ordered Hg0.25Cd0.75Te (P-4m2) by r2SCAN+rVV10 -> constant-volume heat capacity at 50 K 27.6 J/(mol K), constant-volume heat capacity at 100 K 41.4 J/(mol K), constant-volume heat capacity at 200 K 47.4 J/(mol K), constant-volume heat capacity at 298 K 48.8 J/(mol K), constant-volume heat capacity at 600 K 49.6 J/(mol K), constant-volume heat capacity at 1000 K 49.8 J/(mol K)
ordered Sr0.5Ca0.5Te0.5Se0.5 (R3m) by r2SCAN+rVV10 -> constant-volume heat capacity at 50 K 21.0 J/(mol K), constant-volume heat capacity at 100 K 38.2 J/(mol K), constant-volume heat capacity at 200 K 46.4 J/(mol K), constant-volume heat capacity at 298 K 48.2 J/(mol K), constant-volume heat capacity at 600 K 49.4 J/(mol K), constant-volume heat capacity at 1000 K 49.8 J/(mol K)
K2AgP (Cmcm) by r2SCAN+rVV10 -> constant-volume heat capacity at 50 K 43.6 J/(mol K), constant-volume heat capacity at 100 K 73.6 J/(mol K), constant-volume heat capacity at 200 K 91.2 J/(mol K), constant-volume heat capacity at 298 K 95.6 J/(mol K), constant-volume heat capacity at 600 K 98.8 J/(mol K), constant-volume heat capacity at 1000 K 99.2 J/(mol K)
Ti2Sn (P6_3/mmc) by r²SCAN -> constant-volume heat capacity at 50 K 16.5 J/(mol K), constant-volume heat capacity at 100 K 43.2 J/(mol K), constant-volume heat capacity at 200 K 63.9 J/(mol K), constant-volume heat capacity at 298 K 69.6 J/(mol K), constant-volume heat capacity at 600 K 73.5 J/(mol K), constant-volume heat capacity at 1000 K 74.4 J/(mol K)
BaYCuSe3 (Cmcm) by r2SCAN+rVV10 -> constant-volume heat capacity at 50 K 61.2 J/(mol K), constant-volume heat capacity at 100 K 112.2 J/(mol K), constant-volume heat capacity at 200 K 138.6 J/(mol K), constant-volume heat capacity at 298 K 144.6 J/(mol K), constant-volume heat capacity at 600 K 148.2 J/(mol K), constant-volume heat capacity at 1000 K 149.4 J/(mol K)
antifluorite Mg2Ge (Fm-3m) by r²SCAN -> constant-volume heat capacity at 50 K 13.8 J/(mol K), constant-volume heat capacity at 100 K 40.8 J/(mol K), constant-volume heat capacity at 200 K 63.0 J/(mol K), constant-volume heat capacity at 298 K 69.0 J/(mol K), constant-volume heat capacity at 600 K 73.2 J/(mol K), constant-volume heat capacity at 1000 K 74.4 J/(mol K); vs expt.: heat capacity 69.62 J/(mol K) (300 K)
ZnIn2Se2S2 (P1) by r2SCAN+rVV10 -> constant-volume heat capacity at 50 K 58.1 J/(mol K), constant-volume heat capacity at 100 K 108.5 J/(mol K), constant-volume heat capacity at 200 K 150.5 J/(mol K), constant-volume heat capacity at 298 K 162.4 J/(mol K), constant-volume heat capacity at 600 K 171.5 J/(mol K), constant-volume heat capacity at 1000 K 173.6 J/(mol K)
Mn3AuN (Pm-3m) by r²SCAN -> constant-volume heat capacity at 50 K 25.5 J/(mol K), constant-volume heat capacity at 100 K 61.0 J/(mol K), constant-volume heat capacity at 200 K 93.5 J/(mol K), constant-volume heat capacity at 298 K 107.0 J/(mol K), constant-volume heat capacity at 600 K 119.5 J/(mol K), constant-volume heat capacity at 1000 K 123.0 J/(mol K)
BaMnBiF (P4/nmm) by r2SCAN+rVV10 -> constant-volume heat capacity at 50 K 40.8 J/(mol K), constant-volume heat capacity at 100 K 72.4 J/(mol K), constant-volume heat capacity at 200 K 90.8 J/(mol K), constant-volume heat capacity at 298 K 95.6 J/(mol K), constant-volume heat capacity at 600 K 98.8 J/(mol K), constant-volume heat capacity at 1000 K 99.2 J/(mol K)
CaCoSi4O10 (Ccce) by r2SCAN+U -> constant-volume heat capacity at 50 K 42 J/(mol K), constant-volume heat capacity at 100 K 104 J/(mol K), constant-volume heat capacity at 200 K 200 J/(mol K), constant-volume heat capacity at 298 K 259 J/(mol K), constant-volume heat capacity at 600 K 344 J/(mol K), constant-volume heat capacity at 1000 K 376 J/(mol K)
Sr3Te2Se (Immm) by r2SCAN+rVV10 -> constant-volume heat capacity at 50 K 76.2 J/(mol K), constant-volume heat capacity at 100 K 123.0 J/(mol K), constant-volume heat capacity at 200 K 142.2 J/(mol K), constant-volume heat capacity at 298 K 146.4 J/(mol K), constant-volume heat capacity at 600 K 148.8 J/(mol K), constant-volume heat capacity at 1000 K 149.4 J/(mol K)
α-PbO2-type GeO2 (Pbcn) by r²SCAN -> constant-volume heat capacity at 50 K 2.7 J/(mol K), constant-volume heat capacity at 100 K 13.2 J/(mol K), constant-volume heat capacity at 200 K 35.7 J/(mol K), constant-volume heat capacity at 298 K 50.4 J/(mol K), constant-volume heat capacity at 600 K 66.9 J/(mol K), constant-volume heat capacity at 1000 K 71.7 J/(mol K); vs expt.: GeO2 (hexagonal, P3121): heat capacity 52.1 J/(mol K)